MnCdMgTe3 (P3m1); r²SCAN+rVV10; per-atom electron population of the occupied Cd(4d) states: 10; band center ε_4d − E_VBM of occupied Cd states: -8.17 eV; per-atom electron population of the occupied Mn(3d) states: 5.3; band center ε_3d − E_VBM of occupied Mn states: -2.93 eV; per-atom electron population of the occupied Te(5s) states: 1.9; band center ε_5s − E_VBM of occupied Te states: -10.63 eV
Cu11P3 (Amm2); DFT (r2SCAN); Im ε_inter at ħω = 3 eV: 14; Im ε_inter at ħω = 5 eV: 7.8
GdO2H2Br (P2_1/m); r²SCAN+rVV10 shifted to the HSE06 gap; index of refraction for 589 nm light polarized perpendicular to the bc-plane: 1.89; RI at 589 nm (along b): 1.93; real part of the refractive index for E ∥ c at 589 nm: 1.95
SnZn2SiAs4 (I-42m); r²SCAN+rVV10; heat of formation: -0.24 eV atom⁻¹